Calculated properties

[r2SCAN] BaSnGe in P212121: unit cell volume (24 atoms) = 815.3 Å³
[r2SCAN] tetragonal La4SrTe5 in I4/mmm: unit cell volume = 694.6 Å³, number of formula units Z = 2, volume per atom = 34.73 Å³
[r2SCAN+D4] monoclinic Br3NSe2 in P21/m: cell volume = 376.8 Å³, number of atoms in the cell = 12, volume per atom = 31.40 Å³
[r2SCAN] rhombohedral CFK3O3 in R-3c: unit cell volume (hexagonal axes) = 768.5 Å³, number of formula units Z = 6
[HSE06] TlPt2S3 in P-3m1: cell volume V (Z = 2) = 275.4 Å³, volume per atom = 22.95 Å³
[HSE06] orthorhombic Al6CoRh5 in Cmmm: volume of the conventional unit cell = 307.0 Å³, number of atoms in the cell = 24
[MACE-MPA-0 (machine-learned potential)] cubic In4NSb3 in P-43m: cell volume V = 237.9 Å³, number of atoms in the cell = 8, volume per atom = 29.73 Å³
[r2SCAN] rhombohedral N4Nb3Zr3 in R32: volume of the conventional unit cell (hexagonal axes) = 400.7 Å³, number of formula units Z = 3, volume per atom = 13.36 Å³
[PET-MAD-S 1.6 (machine-learned potential)] Si3O4 in Pbam: conventional cell volume (Z = 2) = 140.1 Å³
[SevenNet-0 (machine-learned potential)] orthorhombic HLiS in Pmc21: cell volume (Z = 4) = 193.8 Å³
[PET-OMat-S (machine-learned potential)] monoclinic ordered Sn0.1Si0.4Ge0.5 in Cm: cell volume = 467.5 Å³, number of atoms in the cell = 20, volume per atom = 23.38 Å³
[r2SCAN+rVV10] monoclinic Ca5Cl5Ga in C2/m: volume of the unit cell (22 atoms) = 609.8 Å³, volume per atom = 27.72 Å³
[LDA] tetragonal Ba2F2GaInO4 in I4/mmm: cell volume (20 atoms) = 269.0 Å³
[r2SCAN] CuAu4Zn3 in I4/mmm: unit cell volume = 245.1 Å³, number of atoms in the cell = 16, volume per atom = 15.32 Å³
[r2SCAN+rVV10] tetragonal AgAlBaCuSe4 in I-4: volume of the unit cell = 393.3 Å³, number of atoms in the cell = 16
[MACE-MPA-0+D3(BJ) (machine-learned potential)] In3GaSe3S in P3m1: unit-cell volume = 222.9 Å³, number of formula units Z = 1
[MEAM (force field)] MnCo2 in P-3m1: unit cell volume (3 atoms) = 34.05 Å³, volume per atom = 11.35 Å³
[SevenNet-l3i5 (machine-learned potential)] monoclinic Ca3Ga2Pt4 in C2/m: volume of the unit cell = 385.3 Å³, number of formula units Z = 2
[PET-OMat-S (machine-learned potential)] TaNbV3Al in R3m: cell volume (hexagonal axes) = 275.9 Å³, number of formula units Z = 3
[PET-OMAD-S (machine-learned potential)] W7Mo in P-4m2: unit-cell volume = 127.2 Å³, number of atoms in the cell = 8, volume per atom = 15.90 Å³
[PBEsol] SrAuP in I-4m2: conventional cell volume = 271.2 Å³, number of atoms in the cell = 12
[PET-MAD-S 1.6 (machine-learned potential)] orthorhombic Al2GaLuN4 in Pmm2: unit-cell volume = 95.91 Å³, number of formula units Z = 1
[r2SCAN+U] BaVWO6 in C2: unit cell volume (18 atoms) = 265.0 Å³
[SevenNet-0 (machine-learned potential)] V2C in Fd-3m: unit cell volume (Z = 16) = 524.3 Å³